DFT results

When intermetallic SrZn₆Ga₄ [P6̄m2, no. 187] is calculated with r2SCAN, the ωp is 5.14 eV, the root mean square (RMS) electron velocity on the Fermi surface is 8.81 ×10⁵ m/s, the ρλ is 17.4 ×10⁻¹⁶ Ω m², the smallest intraband plasma frequency is 4.93 eV, the ħω_p (max) is 5.56 eV and the electrical resistivity times electron mean free path (ρ·λ) for transport along the best axis is 14.3 ×10⁻¹⁶ Ω m².
When intermetallic Mg₃Au₄Al₂ [C2/m, no. 12] is calculated with r2SCAN, the C46 is 9.0 GPa.
When intermetallic MgCuAl [Amm2, no. 38] is calculated with r2SCAN, the free-carrier plasma energy without interband screening is 4.27 eV, the minimum Drude plasma frequency over polarization directions is 4.13 eV, the lowest plasmon frequency is 13.96 eV, the −ε′/ε″ (633 nm) is 0.71, the solar absorptance αs (opaque) is 25 % and the T_lum (film thickness 10 nm) is 15 %.
We ran r2SCAN on a random alloy of CaBiRu2O7 [Fd-3m] and found that its cell volume per atom is 12.2 A^3/atom.
When the cadmium beryllium telluride Cd₄BeTe₅ [Imm2, no. 44] is calculated with r2SCAN, the electron effective mass is 0.12 m_0.
When a bcc Na(111)/hexagonal Pt₂Si₃(0001) junction is calculated with r²SCAN+rVV10, the d_min (film–substrate) is 2.93 Å and the ΔΦ (Na relative to Pt₂Si₃) is -1.75 eV.
When ScHfWO6 [P42nm] is calculated with r²SCAN+U, the magnitude of CQ(Hf) is 1710 MHz, the highest Hf NQR frequency is 362 MHz, the electric field gradient Vzz at W is -11.7 ×10²¹ V/m² and the asymmetry parameter η of the W EFG tensor is 0.70.
We ran HSE06 on BaMnCm₂S₅ [I4/mcm, no. 140] and found that its calculated smallest direct gap is 2.29 eV and its calculated fundamental gap including spin–orbit effects is 2.25 eV.
We ran r²SCAN+rVV10 on the silver magnesium tin selenide Ag₂MgSnSe₄ [I4̄2m, no. 121] and found that its mean phonon frequency ⟨ω⟩ for Ag atoms is 74 cm^-1, its mean phonon frequency ⟨ω⟩ for Mg atoms is 236 cm^-1, its mean phonon frequency ⟨ω⟩ for Sn atoms is 140 cm^-1 and its mean phonon frequency ⟨ω⟩ for Se atoms is 142 cm^-1.
We ran r²SCAN with HSE06 band edges on antisite O on the S sublattice in Y₂OS₂ [P2₁/c, no. 14] (site multiplicity 4, Wyckoff letter e, coordinates 0.18 0.63 0.58) and found that its number of singly occupied orbitals in the +1 charge state is 1 and its number of singly occupied orbitals in the 0 charge state is 0.00.
When trigonal Mg₃Sb₂ (+1.5% axial strain in the [0001] direction) is calculated with PBEsol, the elastic strain energy is 1.278 meV per atom and the σ_uniaxial (tensile > 0) is 1.067 GPa.
We ran HSE06 on Sc₆Si₂Te₃Se [C2/m, no. 12] and found that its calculated fundamental gap including spin–orbit effects is 0.00 eV.
We ran r²SCAN+U on the potassium uranium zirconium oxide K₃U₂ZrO₉ [P3m1, no. 156] and found that its K 3p PDOS per atom integrated over occupied states is 6.0, its barycentre of the filled part of the K 3p band referenced to the valence band edge Ev is -12.66 eV, its U 6d PDOS per atom integrated over occupied states is 1.6, its barycentre of the filled part of the U 6d band referenced to the valence band edge Ev is -3.89 eV, its U 5f PDOS per atom integrated over occupied states is 2.5 and its barycentre of the filled part of the U 5f band referenced to the valence band edge Ev is -2.27 eV.
When Rb₂LiPCl₆ [Fm3̄m, no. 225] is calculated with r2SCAN, the Eg (r2SCAN, no SOC) is 2.71 eV.
We ran r²SCAN+U+rVV10 on the cesium cobalt chloride Cs₃CoCl₅ [I4/mcm, no. 140] and found that its incompressibility is 16 GPa.
When the lanthanum yttrium cobalt silicide LaYCo₂Si₄ [Amm2, no. 38] is calculated with r2SCAN, the resistivity–mean free path product along the worst axis is 45.0 ×10⁻¹⁶ Ω m².
We ran PET-OMat-S (machine-learned potential) on Mg₂SiO₄ [P3̄m1, no. 164] (+3.6% axial strain in the [112̄0] direction) and found that its elastic strain energy is 4.616 meV per atom and its σ_uniaxial (tensile > 0) is 3.713 GPa.
When the tin lead silicide Sn₂PbSi [P6̄m2, no. 187] is calculated with LDA, the lowest zone-center optical phonon frequency (negative if imaginary) is 23.21 cm^-1.
We ran r²SCAN+rVV10 with HSE06 band edges on P vacancy in SrIn2P2 [P63/mmc] (in the growth that favours it most) and found that its defect formation energy of the +1 charge state for EF at the valence band edge is 1.71 eV, its defect formation energy of the 0 charge state for EF at the valence band edge is 1.91 eV, its defect formation energy of the -1 charge state for EF at the valence band edge is 2.32 eV, its defect formation energy of the -2 charge state for EF at the valence band edge is 3.19 eV and its defect formation energy of the -3 charge state for EF at the valence band edge is 4.27 eV.
We ran r2SCAN on Sc₁₀Si₃As₃ [P6̄2m, no. 189] and found that its free-carrier plasma energy without interband screening is 2.29 eV, its minimum Drude plasma frequency over polarization directions is 2.17 eV, its lowest plasmon frequency is 16.24 eV, its solar absorptance αs (opaque) is 53 %, its T_lum (film thickness 10 nm) is 31 % and its hyperbolic window width is 0.00 eV.
When intermetallic Ti₂NiRh₂ [Cmc2₁, no. 36] is calculated with r2SCAN, the average net Bader charge per Ti atom is 1.45 e, the average net Bader charge per Ni atom is -0.65 e and the average net Bader charge per Rh atom is -1.12 e.
We ran r2SCAN on intermetallic La₃Cu₂In₃ [C2/m, no. 12] and found that its average net Bader charge per La atom is 1.27 e, its average net Bader charge per Cu atom is -0.72 e and its average net Bader charge per In atom is -0.79 e.
We ran r2SCAN on CsKAuF6 [Cm] and found that its electron effective mass for density of states calculations is 12 m_0, its conduction-band effective DOS at 300 K is 1e+21 per cm³, its energy difference from the first conduction band to the next with the same spin is 0.07 eV, its mdh* is 25 m_0, its NV (300 K) is 3.1e+21 per cm³ and its E(VB) − E(VB−1) in the spin channel of the valence-band maximum is 1.26 eV.
We ran r2SCAN on LiBa₄CuO₄(CO₃)₂ [I4̄2m, no. 121] and found that its frequency of the strongest IR mode is 1405 cm^-1, its intensity of the strongest infrared line is 2977 km/mol, its infrared intensity sum is 11633 km/mol and its frequency of the highest polar LO mode is 1485 cm^-1.
We ran r2SCAN on intermetallic MnCu₄Sn [F4̄3m, no. 216] and found that its shortest Cu–Cu distance is 2.44 Å, its shortest Cu–Sn bond length is 2.87 Å and its shortest Mn–Cu bond length is 2.87 Å.
When intermetallic KLi₂AcBi₂ [P3̄m1, no. 164] is calculated with HSE06, the calculated band gap Eg is 1.05 eV.
We ran r2SCAN on the (1 0 2̄) surface plane of Ag₂TeO₄ [C2/c, no. 15] (O-terminated, with O, O and 2 O beneath, from the bulk band edges) and found that its surface IP is 6.58 eV.
When intermetallic CaCuIn₂ [Cmcm, no. 63] is calculated with r2SCAN, the Tc using a Morel–Anderson pseudopotential μ* of 0.10 is 0.00 K and the Tc using a Morel–Anderson pseudopotential μ* of 0.16 is 0.00 K.
We ran r²SCAN+rVV10 on CuAlP2S6 [R3] (at 600 K) and found that its lattice thermal conductivity κL of an individual 100 nm crystallite along the a axis is 2.4 W/mK, its κL ∥ b (within one 100 nm grain) is 2.4 W/mK and its intragranular κ_lat along the c axis (grain size 100 nm) is 0.43 W/mK.
When GdB₆ on top of β-Ga₂O₃(100) is calculated with r²SCAN with HSE06 band edges (remark: this method failed its lab check; 4f levels left out), the n-type SBH is 0.24 eV and the p-type SBH is 3.94 eV.
When interstitial P in MgSiP₂ [Pna2₁, no. 33] is calculated with r²SCAN with HSE06 band edges (remark: further charges may be stable), the number of singly occupied orbitals in the +3 charge state is 0.00, the number of singly occupied orbitals in the +2 charge state is 1, the number of singly occupied orbitals in the +1 charge state is 0.00, the number of singly occupied orbitals in the 0 charge state is 1 and the number of singly occupied orbitals in the -1 charge state is 0.00.
When NdSBr [P2₁/c, no. 14] (at T = 600 K) is calculated with r²SCAN+rVV10, the frequency below which phonons contribute 50% of κL is 41 cm^-1 and the frequency below which phonons contribute 90% of κL is 244 cm^-1.